First-principles data

brannerite-type cadmium metavanadate in C2/m | r²SCAN | electron density of states mass: 6.7 m_e | effective density of conduction states at 300 K: 4.4e+20 per cm³ | distance to the next conduction band: 0.11 eV | hole mass: 1.3 m_e | hole density of states mass: 2.5 m_e | effective density of valence states at 300 K: 1e+20 per cm³